First-principles data

## BaZnBi2 (I4/mmm)
r2SCAN+rVV10 results
average volume of barium atoms by Bader partitioning: 28.7 Å^3
average volume of zinc atoms by Bader partitioning: 18.4 Å^3
average volume of bismuth atoms by Bader partitioning: 39.6 Å^3

## InSbO₄ (indium antimonate) (Cmmm)
r²SCAN results
average volume of indium atoms by Bader partitioning: 11.2 Å^3
average volume of antimony atoms by Bader partitioning: 9.3 Å^3
average volume of oxygen atoms by Bader partitioning: 13.3 Å^3

## CrCo2 (Cmcm)
r²SCAN results
average volume of chromium atoms by Bader partitioning: 10.0 Å^3
average volume of cobalt atoms by Bader partitioning: 11.6 Å^3

## RuCuZn2 (Fm-3m)
r²SCAN results
average volume of ruthenium atoms by Bader partitioning: 16.9 Å^3
average volume of copper atoms by Bader partitioning: 12.0 Å^3
average volume of zinc atoms by Bader partitioning: 11.3 Å^3

## Co₃Ni₄Ir (C2/m)
r²SCAN results
average volume of cobalt atoms by Bader partitioning: 10.5 Å^3
average volume of nickel atoms by Bader partitioning: 10.7 Å^3
average volume of iridium atoms by Bader partitioning: 15.4 Å^3

## Sr₄Hf₃O₁₀ (Cmce)
r²SCAN results
average volume of strontium atoms by Bader partitioning: 17.0 Å^3
average volume of hafnium atoms by Bader partitioning: 9.7 Å^3
average volume of oxygen atoms by Bader partitioning: 14.6 Å^3

## MoRh₂Cu (I4/mmm)
r²SCAN results
average volume of molybdenum atoms by Bader partitioning: 12.9 Å^3
average volume of rhodium atoms by Bader partitioning: 15.2 Å^3
average volume of copper atoms by Bader partitioning: 11.0 Å^3

## Sr5Ca3Te8 (R-3m)
r2SCAN+rVV10 results
average volume of strontium atoms by Bader partitioning: 20.3 Å^3
average volume of calcium atoms by Bader partitioning: 15.2 Å^3
average volume of tellurium atoms by Bader partitioning: 51.8 Å^3

## Ti₆SiSb₂ (P6̄2m)
r²SCAN results
average volume of titanium atoms by Bader partitioning: 12.6 Å^3
average volume of silicon atoms by Bader partitioning: 23.8 Å^3
average volume of antimony atoms by Bader partitioning: 30.3 Å^3

## CaBiO(PO₄) (P1̄)
r²SCAN results
average volume of calcium atoms by Bader partitioning: 12.0 Å^3
average volume of bismuth atoms by Bader partitioning: 20.1 Å^3
average volume of phosphorus atoms by Bader partitioning: 2.8 Å^3
average volume of oxygen atoms by Bader partitioning: 15.4 Å^3

## FrOCN (Ima2)
r²SCAN results
average volume of francium atoms by Bader partitioning: 41.3 Å^3
average volume of carbon atoms by Bader partitioning: 7.7 Å^3
average volume of oxygen atoms by Bader partitioning: 19.4 Å^3
average volume of nitrogen atoms by Bader partitioning: 22.5 Å^3

## Fr₂SnAt₂Cl₂ (I4/mmm)
r2SCAN+rVV10 results
average volume of francium atoms by Bader partitioning: 44.2 Å^3
average volume of tin atoms by Bader partitioning: 23.1 Å^3
average volume of astatine atoms by Bader partitioning: 63.0 Å^3
average volume of chlorine atoms by Bader partitioning: 32.1 Å^3

## C₂₆H₁₈N₈O₆ (P1̄)
r2SCAN+rVV10 results
average volume of carbon atoms by Bader partitioning: 8.8 Å^3
average volume of hydrogen atoms by Bader partitioning: 5.0 Å^3
average volume of oxygen atoms by Bader partitioning: 16.7 Å^3
average volume of nitrogen atoms by Bader partitioning: 15.1 Å^3

## Ba₃Ca₄Mg (P4/mmm)
r²SCAN results
average volume of barium atoms by Bader partitioning: 48.0 Å^3
average volume of calcium atoms by Bader partitioning: 46.3 Å^3
average volume of magnesium atoms by Bader partitioning: 58.7 Å^3

## NaGaCl3 (P21/m)
r2SCAN+rVV10 results
average volume of sodium atoms by Bader partitioning: 9.3 Å^3
average volume of gallium atoms by Bader partitioning: 14.7 Å^3
average volume of chlorine atoms by Bader partitioning: 33.8 Å^3

## CaCrO3 (Pnma)
r2SCAN+U results
average volume of calcium atoms by Bader partitioning: 10.9 Å^3
average volume of chromium atoms by Bader partitioning: 6.7 Å^3
average volume of oxygen atoms by Bader partitioning: 11.6 Å^3

## V₆MnSi (Pm3̄)
r²SCAN results
average volume of vanadium atoms by Bader partitioning: 11.5 Å^3
average volume of manganese atoms by Bader partitioning: 15.7 Å^3
average volume of silicon atoms by Bader partitioning: 17.8 Å^3

## HfV₄W (F4̄3m)
r²SCAN results
average volume of hafnium atoms by Bader partitioning: 14.2 Å^3
average volume of vanadium atoms by Bader partitioning: 13.1 Å^3
average volume of tungsten atoms by Bader partitioning: 23.3 Å^3

## Ag₂NiPO₄ (Pmn2₁)
r2SCAN+U results
average volume of silver atoms by Bader partitioning: 20.2 Å^3
average volume of nickel atoms by Bader partitioning: 10.5 Å^3
average volume of phosphorus atoms by Bader partitioning: 2.8 Å^3
average volume of oxygen atoms by Bader partitioning: 12.7 Å^3

## Ni₄Cu (Immm)
r²SCAN results
average volume of nickel atoms by Bader partitioning: 10.7 Å^3
average volume of copper atoms by Bader partitioning: 10.6 Å^3

## C2H5N4Cl (P21)
r2SCAN+rVV10 results
average volume of carbon atoms by Bader partitioning: 10.8 Å^3
average volume of hydrogen atoms by Bader partitioning: 3.9 Å^3
average volume of nitrogen atoms by Bader partitioning: 12.8 Å^3
average volume of chlorine atoms by Bader partitioning: 35.6 Å^3

## LaPdAlGe2 (I-4m2)
r²SCAN results
average volume of lanthanum atoms by Bader partitioning: 22.1 Å^3
average volume of palladium atoms by Bader partitioning: 20.8 Å^3
average volume of aluminum atoms by Bader partitioning: 8.9 Å^3
average volume of germanium atoms by Bader partitioning: 23.0 Å^3

## ZrFe₄Si₂ (Pnnm)
r²SCAN results
average volume of zirconium atoms by Bader partitioning: 13.9 Å^3
average volume of iron atoms by Bader partitioning: 12.1 Å^3
average volume of silicon atoms by Bader partitioning: 15.8 Å^3

## RbLiMg(BH₄)₄ (Aea2)
r²SCAN results
average volume of rubidium atoms by Bader partitioning: 27.7 Å^3
average volume of lithium atoms by Bader partitioning: 3.6 Å^3
average volume of magnesium atoms by Bader partitioning: 5.5 Å^3
average volume of boron atoms by Bader partitioning: 3.8 Å^3
average volume of hydrogen atoms by Bader partitioning: 11.2 Å^3

## Li₃AlSiO₅ (Pna2₁)
r²SCAN results
average volume of lithium atoms by Bader partitioning: 3.0 Å^3
average volume of aluminum atoms by Bader partitioning: 3.5 Å^3
average volume of silicon atoms by Bader partitioning: 2.8 Å^3
average volume of oxygen atoms by Bader partitioning: 16.6 Å^3

## Fr₂LiVS₄ (Fddd)
r2SCAN+rVV10 results
average volume of francium atoms by Bader partitioning: 43.1 Å^3
average volume of lithium atoms by Bader partitioning: 3.5 Å^3
average volume of vanadium atoms by Bader partitioning: 9.6 Å^3
average volume of sulfur atoms by Bader partitioning: 37.2 Å^3

## BaDy₂CoO₅ (Pnma)
r2SCAN+U results
average volume of barium atoms by Bader partitioning: 22.7 Å^3
average volume of dysprosium atoms by Bader partitioning: 13.0 Å^3
average volume of cobalt atoms by Bader partitioning: 9.7 Å^3
average volume of oxygen atoms by Bader partitioning: 13.1 Å^3

## AcHIBr (R3m)
r2SCAN+rVV10 results
average volume of actinium atoms by Bader partitioning: 24.1 Å^3
average volume of hydrogen atoms by Bader partitioning: 10.0 Å^3
average volume of iodine atoms by Bader partitioning: 47.0 Å^3
average volume of bromine atoms by Bader partitioning: 38.7 Å^3

## Ti₂NbMo (C2/m)
r²SCAN results
average volume of titanium atoms by Bader partitioning: 13.6 Å^3
average volume of niobium atoms by Bader partitioning: 19.9 Å^3
average volume of molybdenum atoms by Bader partitioning: 20.5 Å^3

## Cs₃NaPt₂(CN)₈·3H₂O (C2/c)
r2SCAN+rVV10 results
average volume of cesium atoms by Bader partitioning: 36.0 Å^3
average volume of sodium atoms by Bader partitioning: 8.5 Å^3
average volume of platinum atoms by Bader partitioning: 20.6 Å^3
average volume of carbon atoms by Bader partitioning: 10.8 Å^3
average volume of oxygen atoms by Bader partitioning: 20.1 Å^3
average volume of nitrogen atoms by Bader partitioning: 20.8 Å^3

## Y2NiIr2 (Immm)
r²SCAN results
average volume of yttrium atoms by Bader partitioning: 14.9 Å^3
average volume of nickel atoms by Bader partitioning: 16.2 Å^3
average volume of iridium atoms by Bader partitioning: 24.8 Å^3

## Ba₂AuSe (Cmcm)
r2SCAN+rVV10 results
average volume of barium atoms by Bader partitioning: 29.4 Å^3
average volume of gold atoms by Bader partitioning: 38.0 Å^3
average volume of selenium atoms by Bader partitioning: 42.6 Å^3